At the optB86b-vdW level, palladium diselenide [No. 61] (under uniaxial strain of -1% in the [100] direction) shows an energy relative to the unstrained structure of 0.252 meV atom⁻¹ and an axial stress under uniaxial loading (tensile positive) of -0.408 GPa. According to r2SCAN, PdAu₃Sn₆ [No. 156] (biaxially strained by -1.6% in the (0001) plane) has an energy relative to the unstrained structure of 4.447 meV atom⁻¹ and a mean in-plane normal stress in the tension-positive convention of -1.853 GPa.